First-principles data

CsScS2 (space group P63/mmc), (11-20) surface, 7.7 Å film
functional: hybrid DFT (HSE06)
surface energy: 0.34 J/m²

δ-Ga3Ni5, (130) slab, no spin
functional: DFT (r2SCAN)
surface energy: 1.85 J/m²